Task: estimate the DFT (r2SCAN) result for Y6FeIn2 in #189.
Answer: magnetic polarization J 0.059 T and spin polarisation at the Fermi level 33 %

Q: What does hybrid DFT (HSE06) give for Mg2Cd3ZnO6 in #5?
A: The average volume per atom is 17.0 Å³ per atom.

Task: estimate the DFT (r2SCAN) result for the (100) surface plane of Fe5B2 in #15.
Answer: surface energy γ 2.60 J m-2

Task: estimate the r²SCAN+U+rVV10 result for rubidium manganese bromide in #185.
Answer: energy above hull (E_hull) 0.0 meV per atom and theoretical density 4.11 g/cm^3
As measured, RbMnBr3 (CsNiCl3 type, P63/mmc) has a density of 4 g/cm³ (X-ray diffraction).

Q: What does DFT (r2SCAN) give for Ca2ZnWN4 in #31?
A: The dominant Raman mode frequency is 907 cm⁻¹, the percentage share of the strongest Raman line in the spectrum's area is 24, the absolute Raman scattering efficiency of the strongest line is 270 ×10⁻⁹ per cm per sr, the Raman scattering efficiency integrated over the whole spectrum is 1100 ×10⁻⁹ per cm per sr and the average electronic permittivity εel is 5.24.

Q: What does DFT (LDA) give for Al substituting for Rh in MnRh2S4 in #141 (1-in-8 replacement)?
A: The theoretical max. energy gap near EF is 0.453 eV and the theoretical E_LUMO − E_HOMO is 0.453 eV.

Task: estimate the DFT (r2SCAN) result for Rh2PdInB in #123.
Answer: free-carrier plasma energy without interband screening 2.03 eV, ħω of the lowest plasmon 14.09 eV, plasmonic FOM (−Re ε/Im ε) at 633 nm 0.05, total solar absorptance of an opaque surface 43 %, fraction of daylight transmitted by a 10-nm-thick film 22 % and spectral extent of optical hyperbolicity 0.00 eV

Task: estimate the r²SCAN+rVV10 result for melt-quenched amorphous (Bi2O3)0.279(Al2O3)0.15(WO3)0.143(TeO2)0.429 (remark: a learned potential made the glass).
Answer: mass per unit volume 6.54 g/cm^3

Q: What does DFT (r2SCAN) give for Sr6CaHf(BO3)6 in #148?
A: The minimum B–O interatomic distance is 1.36 Å, the minimum Hf–O interatomic distance is 2.06 Å, the minimum Ca–O interatomic distance is 2.37 Å and the minimum Sr–O interatomic distance is 2.48 Å.

Q: What does DFT (r2SCAN) give for Ba2InGa3Ge4 in #115?
A: The average Bader charge of Ba is 1.27 e, the average Bader charge of In is 0.13 e, the average Bader charge of Ga is 0.02 e and the average Bader charge of Ge is -0.69 e.

Task: estimate the DFT (r2SCAN) result for cuprostibite (dicopper antimonide).
Answer: n(Cu 3d) per atom summed over filled states 9.8, Cu 3d-band center vs. EF (occupied states) -3.38 eV, n(Sb 5s) per atom summed over filled states 1.8, Sb 5s-band center vs. EF (occupied states) -9.69 eV, n(Sb 5p) per atom summed over filled states 3.8 and Sb 5p-band center vs. EF (occupied states) -3.83 eV

Task: estimate the r²SCAN+D3(BJ) result for InAl3TeSe3 in #8.
Answer: mean separation ⟨d⟩ between aluminum and its 4 closest neighbors 2.519 Å

Task: estimate the r²SCAN with HSE06 band edges result for Ti3Mg deposited on a-Al2O3 (remark: a learned potential made the glass; doubtful).
Answer: p-type Schottky barrier 4.73 eV

Task: estimate the DFT (r2SCAN) result for manganese in #217.
Answer: distance between nearest manganese atoms 2.45 Å

Q: What does r²SCAN+rVV10 give for the AgLaOS (001)/MgO (100) interface, fit 2?
A: The work of interfacial separation is 0.804 J m-2, the closest atomic contact across the interface is 2.38 Å and the interface dipole is 0.836 eV.

Task: estimate the r²SCAN+U result for Cs2GaNpBr6 in #12.
Answer: size of the spin moment per neptunium atom with spin-orbit interaction included 3.64 μ_B and total spin magnetic moment with spin-orbit coupling 3.88 μB per formula unit

Task: estimate the DFT (r2SCAN) result for Ni5Pt2Sb in #69.
Answer: Drude plasma energy ħΩ_p 4.17 eV, Fermi-surface rms average of vF 2.67 ×10⁵ m/s, ρλ 10.4 ×10⁻¹⁶ Ω m², smallest intraband plasma frequency 4.03 eV, largest intraband plasma frequency 4.41 eV and electrical resistivity times electron mean free path (ρ·λ) for transport along the best axis 10.1 ×10⁻¹⁶ Ω m²

Task: estimate the DFT (r2SCAN) result for Hf4TiC5 in #166.
Answer: theoretical bandgap 0.00 eV

Task: estimate the r²SCAN+rVV10 result for Ti2CoIrGe2 in Pmc21.
Answer: N(E) within ~0.4 eV of EF 0.693 states/eV per atom

Task: estimate the r²SCAN+rVV10 result for CuAu2GeP2 in Cc.
Answer: theoretical density 8.48 g/cm^3, ΔE vs. competing phases 162 meV per atom, cohesive energy per atom 3.79 eV atom⁻¹ and Fermi-level density of states 0.17 per eV per atom

Task: estimate the DFT (r2SCAN) result for Sr4SnO6 in #167.
Answer: B0 98 GPa

Q: What does DFT (r2SCAN) give for HfNbMoIr in #216?
A: The mean Bader atomic volume of hafnium is 12.6 Å3, the mean Bader atomic volume of niobium is 13.8 Å3, the mean Bader atomic volume of molybdenum is 18.1 Å3 and the mean Bader atomic volume of iridium is 23.0 Å3.

Task: estimate the DFT (r2SCAN) result for Ga substituting for Pd in PdSnSe3 in #12 (1-in-6 replacement) (remark: doubtful: it includes the strain energy of another functional's geometry).
Answer: substitutional energy 0.36 eV

Q: What does DFT (r2SCAN) give for AgNiS2 in #166?
A: The zz component of the Ag electric-field-gradient tensor in its principal axis system is -19.2 ×10²¹ V/m², the asymmetry parameter η of the Ag EFG tensor is 0.00, the zz component of the Ni electric-field-gradient tensor in its principal axis system is 2.23 ×10²¹ V/m², the asymmetry parameter η of the Ni EFG tensor is 0.00, the abs(CQ) for Ni is 8.73 MHz and the highest Ni NQR frequency is 4.37 MHz.